{"formula": "ordered Sr1.75Ca0.25As", "sg": "C2/m, no. 12", "xc": "PBEsol", "transverse speed of sound in a polycrystal [km/s]": 2.433, "elastic Debye temperature [K]": 255.0}
{"formula": "ordered AgAlS1.5Se0.5", "sg": "C2, no. 5", "xc": "PBEsol", "transverse speed of sound in a polycrystal [km/s]": 2.149, "elastic Debye temperature [K]": 259.6}
{"formula": "Fr2CuAgTiSe4", "sg": "C222, no. 21", "xc": "HISS+SOC", "transverse speed of sound in a polycrystal [km/s]": 1.582, "elastic Debye temperature [K]": 167.2}
{"formula": "ordered Mg0.25Cd0.75S0.75Se0.25", "sg": "Fmm2, no. 42", "xc": "MACE-MPA-0 (machine-learned potential)", "transverse speed of sound in a polycrystal [km/s]": 2.444, "elastic Debye temperature [K]": 294.9}